compound & symmetry & system & functional & G₀W₀(r²SCAN) bandgap [eV] & minimum spin-conserving direct band gap (r2SCAN+G0W0) [eV] & exchange splitting of the conduction band minimum from G0W0 on top of r2SCAN [eV] & VBM spin splitting from G0W0 with an r2SCAN starting point [eV] \\
\hline
1T-Li$_{2}$NiO$_{2}$ & - & start: r²SCAN & G₀W₀@r2SCAN & 5.34 & 5.41 & 0.00 & 0.00 \\
alpha-VO(SO$_{4}$) & P4/n & start: r²SCAN & G₀W₀@r2SCAN & 3.71 & 3.80 & 0.61 & 2.24 \\